Calculated properties

Calculations on Sn₂Cu₂YCa (P3m1) with r²SCAN yield a unit-cell volume (Z = 1) of 133.4 Å³.
With r²SCAN, we obtain for Be₅Pd (F4̄3m) a unit-cell volume (24 atoms) of 213.4 Å³.
With r²SCAN+rVV10, we obtain for Sn₂BaAs₂ (R3̄m) a unit-cell volume (hexagonal axes) of 438.2 Å³, a number of atoms in the cell of 15 and a volume per atom of 29.21 Å³.
With r²SCAN, we obtain for NpLiCsO₃ (Cmcm) a unit-cell volume of 418.8 Å³ and a number of atoms in the cell of 24.